DFT-r2SCAN run on tetragonal V5Fe4Ru [P4/mmm, No. 123] finished: mean Bader basin volume (V) = 10.4 Å³, mean Bader basin volume (Fe) = 14.4 Å³, mean Bader basin volume (Ru) = 17.7 Å³
DFT-r2SCAN run on orthorhombic Gd2HgPb3 [Cmmm, No. 65] finished: formation energy = -0.51 eV per atom
r2SCAN+rVV10 run on Sc(SH)S [Cmc21] finished: quadrupole coupling size (H) = 0.144 MHz, highest NQR line (H) = 0.109 MHz
DFT-r2SCAN run on orthorhombic GdRu2B2 [Fddd, No. 70] finished: percent change of axes for 1 percent of volume (a) = 0.24, percent change of axes for 1 percent of volume (b) = 0.33, percent change of axes for 1 percent of volume (c) = 0.44
DFT-r2SCAN run on omeiite (OsAs2) [Pnnm] finished: net magnetic moment = 0.00 μB per atom
DFT-r2SCAN run on Pd4Al3 [R-3] finished: reflectance (450 nm) = 38 %, reflectance (550 nm) = 58 %, reflectance (633 nm) = 70 %, reflectance (650 nm) = 72 %
r2SCAN with HSE06 band edges run on Pb(OH)I [Pnma], Pb vacancy finished: emission width at 300 K (electron capture at charge -1) = 0.56 eV
r2SCAN+rVV10 run on Zr5Al3C (10-10) on top of holmium monotelluride (100) finished: work of separation = 1.33 J/m², shortest distance across = 2.82 Å, contact potential = 1.35 eV
DFT-r2SCAN run on tetragonal Y3Au2 [P4/mbm, No. 127], (1 1 0) slab, outermost layer a half layer of Y, subsurface Y finished: outer atoms move out from slab middle (Y) = -0.24 Å
DFT-r2SCAN run on hexagonal La6PdGa2 [P-62m, No. 189] finished: absorption of a small sphere in water (400 to 700 nm) = 19 μm²/μm³, absorption of a small sphere in water (700 to 1350 nm) = 4.4 μm²/μm³
revPBE run on green phase Gd-211 finished: static dielectric constant = 28.4 [experimental value: static permittivity = 16 (ceramic, microwave frequency)]
DFT-PBEsol run on orthorhombic Rh5NiAl6 [Immm, No. 71] finished: volume = 12.9 Å³ per atom
r2SCAN+rVV10 run on triclinic C9H16ClCuNO8 [P-1, No. 2] finished: electrons per atom (filled shells, C 2p) = 2.5, band centre from the valence band top (filled shells, C 2p) = -5.48 eV, electrons per atom (filled shells, O 2p) = 4.9, band centre from the valence band top (filled shells, O 2p) = -4.22 eV, electrons per atom (filled shells, Cl 3p) = 5.7, band centre from the valence band top (filled shells, Cl 3p) = -1.14 eV
DFT-r2SCAN run on tetragonal Ta5Pd2 [I4/mmm, No. 139] finished: colour CIELAB (L*) = 77, colour CIELAB (a*) = -3, colour CIELAB (b*) = 0.00, colour CIELAB (C*) = 3
DFT-r2SCAN run on LiSr3TaO6 [R-3c] finished: rms displacement along one axis at 298 K (Li) = 0.232 Å, rms displacement along one axis at 298 K (Sr) = 0.081 Å, rms displacement along one axis at 298 K (Ta) = 0.066 Å, rms displacement along one axis at 298 K (O) = 0.106 Å
DFT-r2SCAN run on tetragonal CaRhBN [P4/nmm, No. 129], (1 0 0) slab, outermost layer CaRhBN, subsurface CaRhBN finished: outer atoms move out from slab middle (Ca) = -0.18 Å, outer atoms move out from slab middle (Rh) = 0.06 Å, outer atoms move out from slab middle (B) = -0.19 Å, outer atoms move out from slab middle (N) = -0.18 Å
r2SCAN+rVV10 run on trigonal MgZrCl6 [P-31c, No. 163], at 300 kelvin finished: lattice thermal conductivity within one 100 nm grain (a) = 1.8 W/(m K), lattice thermal conductivity within one 100 nm grain (b) = 1.8 W/(m K), lattice thermal conductivity within one 100 nm grain (c) = 0.54 W/(m K)
r2SCAN+rVV10 run on triclinic C16H24N6O8 [P-1, No. 2] finished: elastic constant (C24) = 16.0 GPa, elastic constant (C25) = 14.1 GPa, elastic constant (C26) = 2.8 GPa, elastic constant (C34) = 25.9 GPa, elastic constant (C35) = 27.9 GPa, elastic constant (C36) = 10.9 GPa
DFT-r2SCAN run on orthorhombic AuAlSeS [I212121, No. 24] finished: theoretical band gap = 1.31 eV
DFT-r2SCAN run on CuNiFe2Cr8S16 [R3m] finished: electron mass (in the ab plane) = 3.7 m_e, electron mass (along c) = 4.6 m_e
DFT-r2SCAN run on tetragonal CaBi2O6 [P42/mnm, No. 136], at 600 kelvin finished: cubic forces at classical thermal displacements percent of harmonic = 24, four phonon percent of heat carrying phonons scattering = 17, tunnelling percent of conductivity = 11
DFT (LDA) run on monoclinic PtAgF4 [C2/m, No. 12] finished: density of states within about 0.2 eV of the Fermi level = 0.585 states/eV per atom
r2SCAN shifted to the HSE06 gap run on monoclinic K4CrO4(NO3)2 [P21/c, No. 14] finished: onset of direct absorption at 1 per μm = 4.78 eV, theoretical onset above band gap = 0.05 eV, onset of direct absorption at 10 per μm = 4.97 eV, direct absorption at 589 nm = 0.00 per μm, efficiency of an ideal solar cell 0.5 μm thick by direct absorption = 0.0 %
PET-MAD-S 1.6 (machine-learned potential) run on hexagonal zirconium dialuminide [P6/mmm, No. 191], uniaxial strain ε = -3% along [1-100] finished: lowest optical phonon at the zone centre (negative if imaginary) = 137.5 cm⁻¹
r2SCAN+rVV10 run on Sn2TeSe [R-3m] finished: plasmonic quality −ε1/ε2 at 633 nm = 0.20, sunlight absorbed by an opaque piece = 35 %, daylight through a 10 nm film = 10 %, width of hyperbolic range = 0.00 eV, mean interband ε2 from 800 to 2500 nm = 31
DFT-r2SCAN run on Mg2PdPt [Cmmm] finished: shear modulus = 55.4 GPa, Young's modulus = 144 GPa, Poisson ratio = 0.30, density = 9.36 g/cm³, hydrostatic bulk modulus = 121 GPa, universal anisotropy index = 1.2
r2SCAN shifted to the HSE06 gap run on K3InNp2O9 [P-3m1] finished: refractive index at long wavelengths = 2.10, electronic permittivity = 4.40, refractive index at 589 nm = 2.18, birefringence at long wavelengths = 0.010, birefringence at 589 nm = 0.013, Abbe number = 18
r2SCAN+rVV10 run on monoclinic TlAuUTe3 [P21/m, No. 11] finished: formation energy = -0.61 eV per atom
r2SCAN+rVV10 run on monoclinic Na2Al2Se3S [C2, No. 5] finished: formation energy = -1.26 eV per atom
r2SCAN+U+rVV10 run on CdI2-type vanadium dichloride finished: elastic constant (C11) = 73.6 GPa, elastic constant (C12) = 18.1 GPa, elastic constant (C13) = 11.2 GPa, elastic constant (C33) = 27.5 GPa, elastic constant (C44) = 7.5 GPa, elastic constant (C14) = -3.6 GPa
AM05 run on tetragonal TaMoN [P4/nmm, No. 129], arsenic on the nitrogen site (As_N), with 25% arsenic finished: density of states within about 0.4 eV of the Fermi level = 0.430 states/eV per atom
DFT-r2SCAN run on rhombohedral La4Cd3In [R-3m, No. 166] finished: plasma frequency = 3.12 eV, rms Fermi velocity = 3.44 ×10⁵ m/s, resistivity times mean free path = 20.4 ×10⁻¹⁶ Ω m², lowest plasma frequency = 3.06 eV, highest plasma frequency = 3.23 eV, resistivity times mean free path along best axis = 19.0 ×10⁻¹⁶ Ω m²